First-principles data

Q: What does r2SCAN give for Zn<sub>3</sub>MgCa<sub>3</sub> (space group C2/m)?
A: The mean atoms-in-molecules (AIM) basin volume for Ca is 17.1 Å³, the mean atoms-in-molecules (AIM) basin volume for Mg is 12.4 Å³ and the mean atoms-in-molecules (AIM) basin volume for Zn is 39.0 Å³.

Q: What does r²SCAN with HSE06 band edges give for a vacant O site in La<sub>5</sub>O<sub>2</sub>NS<sub>4</sub> (space group C2/m) (site 4i at 0.5 0 0.09, in the growth that favours it most) (remark: further charges may be stable)?
A: The formation energy (E<sub>F</sub> = E<sub>g</sub>/2) is -0.04 eV.